At the DFT-r2SCAN level, orthorhombic LaPdGa(100) (space group #62) (top layer Pd, then Ga) shows a perpendicular relaxation of the outermost palladium atoms away from the slab's central plane of -0.33 Å.

At the DFT-r2SCAN level, the (01-12) surface of Zr3TiN4 (space group R-3m) (ending in half a plane of N over half a plane of Zr, half a plane of N and ZrTi) shows a perpendicular relaxation of the outermost nitrogen atoms away from the slab's central plane of -0.41 Å.

According to DFT-r2SCAN, the (110) surface of TiMoN2 (space group P4/mmm) (ending in TiMoN2 over TiMoN2) has a perpendicular relaxation of the outermost molybdenum atoms away from the slab's central plane of -0.16 Å and a perpendicular relaxation of the outermost titanium atoms away from the slab's central plane of -0.12 Å.

At the DFT-r2SCAN level, stannite-type CFTSe(101) (top layer half a plane of Sn, then Se) shows a perpendicular relaxation of the outermost tin atoms away from the slab's central plane of -0.82 Å.

According to r2SCAN+rVV10, monoclinic La₄GeSb₂Se(100) (space group #10) (top layer half a plane of SbSe, then 2 La) has a perpendicular relaxation of the outermost antimony atoms away from the slab's central plane of -0.14 Å and a perpendicular relaxation of the outermost selenium atoms away from the slab's central plane of -0.28 Å.

According to DFT-r2SCAN, α-zinc metaphosphate(100) (top layer half a plane of Zn, then O) has a perpendicular relaxation of the outermost zinc atoms away from the slab's central plane of -0.72 Å.

At the DFT-r2SCAN level, the (-111) surface of NdCuW2O8 (space group P-1) (ending in O over O) shows a perpendicular relaxation of the outermost oxygen atoms away from the slab's central plane of -0.78 Å.

At the DFT-r2SCAN level, orthorhombic La₃Ga₂Sn₃(110) (space group #63) (top layer Sn, then La) shows a perpendicular relaxation of the outermost tin atoms away from the slab's central plane of -0.37 Å.